{"compound": "TiTa3Mn2", "space_group": "P4/mmm, #123", "method": "r2SCAN meta-GGA", "reflectance (450 nm) [%]": 55, "reflectance (550 nm) [%]": 57, "reflectance (633 nm) [%]": 59, "reflectance (650 nm) [%]": 59}
{"compound": "Pd3Zn4", "space_group": "Immm, #71", "method": "r2SCAN meta-GGA", "reflectance (450 nm) [%]": 55, "reflectance (550 nm) [%]": 60, "reflectance (633 nm) [%]": 64, "reflectance (650 nm) [%]": 65}
{"compound": "BaCoSi2", "space_group": "Pmmn", "method": "r2SCAN meta-GGA", "reflectance (450 nm) [%]": 35, "reflectance (550 nm) [%]": 44, "reflectance (633 nm) [%]": 53, "reflectance (650 nm) [%]": 53}
{"compound": "TiCoPt2", "space_group": "I4/mmm, #139", "method": "r2SCAN meta-GGA", "reflectance (450 nm) [%]": 61, "reflectance (550 nm) [%]": 59, "reflectance (633 nm) [%]": 57, "reflectance (650 nm) [%]": 57}
{"compound": "SrAgIn2", "space_group": "R3m, #160", "method": "r2SCAN meta-GGA", "reflectance (450 nm) [%]": 49, "reflectance (550 nm) [%]": 50, "reflectance (633 nm) [%]": 55, "reflectance (650 nm) [%]": 57}